Calculated properties

crystal, symmetry, theory, result
bismuth oxide, No. 186, r2SCAN+SOC, intrinsic carrier conc. (T = 900 K) 2.5e+15 cm^-3
cubic ruthenium ditelluride, -, HSE06+SOC, intrinsic carrier conc. (T = 600 K) 8.8e+16 cm^-3; intrinsic carrier conc. (T = 900 K) 1.8e+18 cm^-3
SmCdGa, P-62m, HSE06 hybrid DFT, intrinsic carrier conc. (T = 300 K) 3e+20 cm^-3; intrinsic carrier conc. (T = 600 K) 3.4e+20 cm^-3; intrinsic carrier conc. (T = 900 K) 4.1e+20 cm^-3
Ag2HgSnTeSe3, No. 8, HSE06+SOC, intrinsic carrier conc. (T = 300 K) 1.5e+16 cm^-3; intrinsic carrier conc. (T = 600 K) 5.9e+17 cm^-3; intrinsic carrier conc. (T = 900 K) 3e+18 cm^-3